PET-OMAD-S+D3(BJ) (machine-learned potential) run on Bi3SbS4Te2 (Cm) finished: unit-cell volume = 517.9 Å³, number of formula units Z = 2
HSE06+D3 run on LBO (lithium triborate) finished: unit cell volume = 313.9 Å³, number of formula units Z = 4
rev-vdW-DF2 run on aluminum monotelluride (C2/m) finished: unit cell volume = 254.9 Å³, number of atoms in the cell = 8
DFT-r2SCAN run on Ca4RhIn (C2/c) finished: volume of the conventional unit cell (Z = 4) = 712.6 Å³
r2SCAN+rVV10 run on molybdenum pentafluoride (C2/m) finished: volume of the unit cell = 639.4 Å³, number of atoms in the cell = 48
DFT-r2SCAN run on YPt4CuGa2 (R-3m) finished: cell volume V (hexagonal axes, Z = 3) = 398.4 Å³, volume per atom = 16.60 Å³
r2SCAN+rVV10 run on ThGaH (Cmcm) finished: cell volume V = 207.4 Å³, number of formula units Z = 4
DFT-PBEsol run on ZrNi2Cu (P4/mmm) finished: volume of the unit cell (Z = 1) = 53.42 Å³
HSEsol+SOC run on Sc6Te3S2 (C2) finished: cell volume (Z = 2) = 495.3 Å³
DFT-r2SCAN run on ZrCo2Ge (Immm) finished: unit cell volume (8 atoms) = 110.0 Å³
HISS run on Ca3Mg (Pm-3m) finished: unit-cell volume (Z = 1) = 153.1 Å³, volume per atom = 38.26 Å³
DFT-PBE run on Cs2PdC2 (P-3m1) finished: volume of the conventional unit cell = 151.1 Å³, number of atoms in the cell = 5, volume per atom = 30.22 Å³